| formula | space group | theory | result |
|---|---|---|---|
| L10 AuCu | - | PBEsol | conventional cell volume (2 atoms) 28.43 Å³ |
| Pt7Ag5 | Pmm2, no. 25 | r2SCAN | unit cell volume 191.4 Å³; number of formula units Z 1; volume per atom 15.95 Å³ |
| HfZr5Si4 | Amm2, no. 38 | r2SCAN | volume of the conventional unit cell 371.6 Å³; number of atoms in the cell 20 |
| CuGaCl4 | P-42c | r2SCAN | cell volume V (Z = 2) 299.4 Å³ |
| Sc3Y2N5 | I4/mmm, no. 139 | MACE-MPA-0 (machine-learned potential) | unit cell volume 259.1 Å³; number of formula units Z 2 |
| ZnGaSnSb3 | C222_1, no. 20 | r2SCAN+rVV10 | unit-cell volume (24 atoms) 724.1 Å³; volume per atom 30.17 Å³ |
| Li4BrCl3 | Pm-3m, no. 221 | PBE | unit cell volume 144.7 Å³; number of atoms in the cell 8 |
| H3PO4 | P2_1/c, no. 14 | PBE+D3 | unit-cell volume 323.2 Å³; number of formula units Z 4 |
| spinel CuRh2S4 | Fd-3m, no. 227 | PET-OMat-S (machine-learned potential) | unit cell volume (56 atoms) 957.8 Å³ |
| CsK2OCl | P4/mbm, no. 127 | GAM | volume of the conventional unit cell (Z = 2) 316.6 Å³ |
| Li15MnO7N | Pm | r2SCAN | conventional cell volume 196.1 Å³; number of formula units Z 1 |
| CsNCO | R3m | PBEsol | cell volume V (hexagonal axes, Z = 3) 317.1 Å³; volume per atom 26.42 Å³ |
| Pb3Si5 | Cm, no. 8 | r2SCAN | unit cell volume (Z = 2) 430.2 Å³ |
| Al2(P2O6)(O2) | P-1, no. 2 | r2SCAN | unit cell volume 170.2 Å³; number of atoms in the cell 12 |
| Li3Zr12O8N8 | P2/m, no. 10 | r2SCAN | volume of the unit cell 368.0 Å³; number of atoms in the cell 31 |
| WRu3Ge4 | R3, no. 146 | PBEsol | unit-cell volume (hexagonal axes, 24 atoms) 344.8 Å³; volume per atom 14.37 Å³ |
| LiAuTe | F-43m, no. 216 | r2SCAN+rVV10 | unit cell volume (12 atoms) 271.9 Å³; volume per atom 22.66 Å³ |
| MnSe2 | Pa-3, no. 205 | LDA | volume of the conventional unit cell 189.6 Å³; number of atoms in the cell 12 |
| RhSbSe | Pca2_1, no. 29 | r2SCAN | unit-cell volume 241.2 Å³; number of formula units Z 4 |
| Ba3Ag2 | R-3, no. 148 | r2SCAN+rVV10 | unit-cell volume (hexagonal axes, Z = 9) 1789 Å³; volume per atom 39.76 Å³ |
| Ag3GaSiO5 | P2_1/c, no. 14 | r2SCAN | unit cell volume 548.8 Å³; number of formula units Z 4; volume per atom 13.72 Å³ |
| LaLuSb2 | P4/mmm, no. 123 | PBEsol | volume of the conventional unit cell (4 atoms) 121.9 Å³ |
| GeSn3Si2N8 | Pm, no. 6 | MACE-MPA-0 (machine-learned potential) | volume of the unit cell 196.8 Å³; number of formula units Z 1 |
| LaY3Al4O12 | Im-3m, no. 229 | MACE-MPA-0+D3(BJ) (machine-learned potential) | unit cell volume (40 atoms) 409.6 Å³; volume per atom 10.24 Å³ |